Simulation summary

Calculations on Gd2W4O15 (P21/c) with r2SCAN yield a total magnetic moment per atom of 0.00 Bohr magnetons per atom.
With r2SCAN, we obtain for cubic Al2CrFe (Fm-3m) a total magnetic moment per atom of 0.82 Bohr magnetons per atom.
With r2SCAN, we obtain for monoclinic FeMnOTe (P21/m) a total magnetic moment per atom of 0.30 Bohr magnetons per atom.
Calculations on tetragonal GeMgO6Te (P42nm) with r²SCAN+U+rVV10 yield a total magnetic moment per atom of 0.00 Bohr magnetons per atom.
With r²SCAN+rVV10, we obtain for tetragonal dicalcium stannide (Ca2Sn) (P4/n) a total magnetic moment per atom of 0.00 Bohr magnetons per atom.
Calculations on Fe2Ni2Ir (Pmmn) with r2SCAN (remark: the magnetic order is undecided) yield a total magnetic moment per atom of 1.27 Bohr magnetons per atom.
Calculations on monoclinic CuLa4Te3 (P2/c) with r²SCAN+rVV10 yield a total magnetic moment per atom of 0.07 Bohr magnetons per atom.
With HISS, we obtain for tetragonal Ag2GeNiSe4 (I-4) (magnetic ordering: ferromagnetic) a total magnetic moment per atom of 0.25 Bohr magnetons per atom.